MoHf$_{2}$C$_{3}$ (space group P3m1) / PBEsol+DMFT / coefficient of the T-linear term in the electronic heat capacity 10.722 mJ/(mol K²)
TiTaAlN (space group P-6m2) / PBEsol+DMFT / coefficient of the T-linear term in the electronic heat capacity 4.464 mJ/(mol K²)
Ti$_{4}$InN$_{2}$S (space group P$\bar{6}$m2) / PBEsol+DMFT / coefficient of the T-linear term in the electronic heat capacity 11.560 mJ/(mol K²)
SrCaNi$_{2}$Zn (space group Imm2), using the SrCaPd$_{2}$Zn cell parameters / PBEsol+DMFT / coefficient of the T-linear term in the electronic heat capacity 7.685 mJ/(mol K²)